Q: What does r²SCAN give for Li8HfO6 (R-3, no. 148)?
A: The elongation of the equilibrium crystal shape is 1, the flatness of the Wulff polyhedron is 1.55, the fraction of the Wulff shape covered by the predominant {hkl} family is 52 %, the weighted surface energy of the Wulff shape is 0.83 J m-2, the formation energy of a 5 nm nanoparticle is -2.339 eV atom⁻¹ and the equilibrium crystal shape (ECS) sphericity Ψ is 0.85.

Q: What does r²SCAN give for Hf2CuSi4 (Cmcm, no. 63)?
A: The elongation of the equilibrium crystal shape is 1.04, the flatness of the Wulff polyhedron is 1.03, the fraction of the Wulff shape covered by the predominant {hkl} family is 25 %, the weighted surface energy of the Wulff shape is 1.78 J m-2, the formation energy of a 5 nm nanoparticle is -0.303 eV atom⁻¹ and the equilibrium crystal shape (ECS) sphericity Ψ is 0.95.

Task: estimate the r²SCAN result for Tl3BO3 (P63/m).
Answer: elongation of the equilibrium crystal shape 1, flatness of the Wulff polyhedron 1.13, fraction of the Wulff shape covered by the predominant {hkl} family 52 %, weighted surface energy of the Wulff shape 0.18 J m-2, formation energy of a 5 nm nanoparticle -1.424 eV atom⁻¹ and equilibrium crystal shape (ECS) sphericity Ψ 0.91